DFT results

Ni4Ge5Te3 [P-1, no. 2], gap: HSE06, wavelength: 365, period: 100, width: 30, height: 150 by Meep, on r2SCAN => wire-grid polarisation extinction ratio for 365 nm light 34.5 dB, wire-grid transmission for the passed polarisation at 365 nm 68 %
YAs [P63/mmc] by Meep, on r2SCAN => wire-grid polarisation extinction ratio for 365 nm light 22.1 dB, wire-grid transmission for the passed polarisation at 365 nm 68 %